Compound, Space group, Functional, Bader partial charge averaged over Ca sites [e], Bader partial charge averaged over Si sites [e], Bader partial charge averaged over P sites [e]
orthorhombic Ca₃SiP₄, Pnma, r2SCAN, 1.44, 1.90, -1.56